DFT results

1. CaCoPdSi2 (I-4m2, #119): r²SCAN energy above hull 46 meV/atom, cohesive energy 4.70 eV/atom, states at Fermi level 0.39 per eV per atom, unenhanced Sommerfeld coefficient 4.55 mJ/(mol K²), density 5.34 g/cm³
2. NiSb3 with 2 of 8 Ni atoms replaced by Cu and 5 of 24 Sb atoms by In: r²SCAN (remark: it fails the test of stability) volume change on forming from the elements -4.65 %, heat of formation -0.109 eV/atom, energy above competing phases 0.079 eV/atom
3. Au2AlSn2 (Cmc21, #36): r²SCAN energy above hull 83 meV/atom, cohesive energy 3.54 eV/atom, states at Fermi level 0.27 per eV per atom, unenhanced Sommerfeld coefficient 3.10 mJ/(mol K²), density 9.13 g/cm³, formation energy with spin-orbit coupling -0.163 eV/atom
4. Hf5TaN6 (C2/m): r²SCAN energy above hull 88 meV/atom, cohesive energy 7.45 eV/atom, states at Fermi level 0.31 per eV per atom, unenhanced Sommerfeld coefficient 8.8 mJ/(mol K²), density 14.03 g/cm³, formation energy with spin-orbit coupling -1.730 eV/atom
5. AuHfN (R-3m, #166): r²SCAN energy above hull 57 meV/atom, cohesive energy 6.08 eV/atom, states at Fermi level 0.011 per eV per atom, unenhanced Sommerfeld coefficient 0.09 mJ/(mol K²), density 13.2 g/cm³, formation energy with spin-orbit coupling -1.207 eV/atom
6. B2 TiNi: r²SCAN energy above hull 71 meV/atom, cohesive energy 5.00 eV/atom, states at Fermi level 1.23 per eV per atom, unenhanced Sommerfeld coefficient 5.80 mJ/(mol K²), density 6.63 g/cm³; vs observed: density = 6.45 g/cm³ (austenite, typical value for wire)
7. AgAuZn (Cm): r²SCAN energy above hull 47 meV/atom, cohesive energy 2.71 eV/atom, states at Fermi level 0.27 per eV per atom, unenhanced Sommerfeld coefficient 1.92 mJ/(mol K²), density 12.61 g/cm³, formation energy with spin-orbit coupling -0.126 eV/atom
8. LaNi2Si (R-3m, #166): r²SCAN isochoric heat capacity (50 K) 28.4 J/(mol K), isochoric heat capacity (100 K) 60.4 J/(mol K), isochoric heat capacity (200 K) 84.8 J/(mol K), isochoric heat capacity (298 K) 92.4 J/(mol K), isochoric heat capacity (600 K) 97.6 J/(mol K), isochoric heat capacity (1000 K) 99.2 J/(mol K)
9. NaSnCl3 (R3c, #161): r²SCAN+rVV10, harmonic ratio of the lowest phonon gap's upper edge to its lower (1 if there is no gap) by r2SCAN 1.13, zero-point energy by r2SCAN 24.6 meV per atom, vibrational entropy at 298 K by r2SCAN 207.0 J/(mol K)
10. V2Rh2Au (P4/mbm, #127): r²SCAN energy above hull 81 meV/atom, cohesive energy 5.01 eV/atom, states at Fermi level 0.77 per eV per atom, unenhanced Sommerfeld coefficient 9.05 mJ/(mol K²), density 11.42 g/cm³, formation energy with spin-orbit coupling -0.283 eV/atom
11. HfMn2P2 (I4/mmm, #139): PBEsol+DMFT electronic heat capacity coefficient γ 10.285 mJ/(mol K²)
12. Rb2CuBr3Cl (Amm2, #38), constrained to the Rb2AgBr3Cl lattice: PBEsol+DMFT electronic heat capacity coefficient γ 12.341 mJ/(mol K²)